Computed values

GGA-PBEsol gives SbGa2P3 (Imm2) a cell volume of 256.0 Å³, a number of formula units Z of 2 and a volume per atom of 21.33 Å³.